Computed values

[r2SCAN+rVV10] α-CsSnBr3: electron effective mass = 0.27 m_e